Compound & Space group & Theory & Result \\
\hline
HfGdN$_2$ & R$\bar{3}$m & r2SCAN & magnitude of the Hf quadrupole coupling constant 379 MHz; max. NQR freq. (Hf) 81.3 MHz; principal component of the electric field gradient at the nitrogen site -0.18 ×10²¹ V/m²; nitrogen electric field gradient (EFG) asymmetry parameter 0.16; magnitude of the N quadrupole coupling constant 0.089 MHz; max. NQR freq. (N) 0.071 MHz \\
GaRhRuTa & I$\bar{4}$m2 & r2SCAN & magnitude of the Ru quadrupole coupling constant 29.3 MHz; max. NQR freq. (Ru) 8.80 MHz; principal component of the electric field gradient at the rhodium site 2.12 ×10²¹ V/m²; rhodium electric field gradient (EFG) asymmetry parameter 0.00; principal component of the electric field gradient at the gallium site 0.89 ×10²¹ V/m²; gallium electric field gradient (EFG) asymmetry parameter 0.00 \\